Compound & Symmetry & Theory & Result \\
\hline
Cs$_{2}$PuI$_{2}$Br$_{4}$ & C2/m & r2SCAN+U & I NQCC (absolute value) 302 MHz; highest pure quadrupole resonance frequency of iodine 90.3 MHz; V$_{zz}$(Br) 9.06 ×10²¹ V/m²; Br quadrupolar asymmetry parameter η$_{Q}$ 0.16; Br NQCC (absolute value) 67.7 MHz; highest pure quadrupole resonance frequency of bromine 34.0 MHz \\
BaSr2Au6 & P6/mmm & DFT (r2SCAN) & Sr NQCC (absolute value) 5.22 MHz; highest pure quadrupole resonance frequency of strontium 0.870 MHz \\
Ba$_{2}$Pd$_{5}$In$_{4}$ & Fmmm & DFT (r2SCAN) & In NQCC (absolute value) 251 MHz; highest pure quadrupole resonance frequency of indium 41.3 MHz \\
Ni$_{2}$Pt$_{2}$Cu & Immm & DFT (r2SCAN) & Cu NQCC (absolute value) 4.27 MHz; highest pure quadrupole resonance frequency of copper 2.20 MHz \\
NbInSb & Fddd & DFT (r2SCAN) & In NQCC (absolute value) 527 MHz; highest pure quadrupole resonance frequency of indium 84.6 MHz; V$_{zz}$(Sb) -16.6 ×10²¹ V/m²; Sb quadrupolar asymmetry parameter η$_{Q}$ 0.97; Sb NQCC (absolute value) 217 MHz; highest pure quadrupole resonance frequency of antimony 57.8 MHz \\
Rb$_{2}$TiMoN$_{4}$ & I-4 & DFT (r2SCAN) & Mo NQCC (absolute value) 0.669 MHz; highest pure quadrupole resonance frequency of molybdenum 0.201 MHz; V$_{zz}$(N) -1.52 ×10²¹ V/m²; N quadrupolar asymmetry parameter η$_{Q}$ 0.36; N NQCC (absolute value) 0.753 MHz; highest pure quadrupole resonance frequency of nitrogen 0.632 MHz \\
La$_{4}$Sb$_{2}$O & I4/mmm & r2SCAN+rVV10 & O NQCC (absolute value) 3.84 MHz; highest pure quadrupole resonance frequency of oxygen 1.15 MHz \\
Eu$_{2}$NbVO$_{6}$ & P2$_{1}$/c & r2SCAN+U & Nb NQCC (absolute value) 12.6 MHz; highest pure quadrupole resonance frequency of niobium 2.09 MHz; V$_{zz}$(V) 4.08 ×10²¹ V/m²; V quadrupolar asymmetry parameter η$_{Q}$ 0.25; V NQCC (absolute value) 5.13 MHz; highest pure quadrupole resonance frequency of vanadium 1.09 MHz \\